Simulation summary

1. TiV₄W in #216: r²SCAN volume of the unit cell 342.9 Å³, number of atoms in the cell 24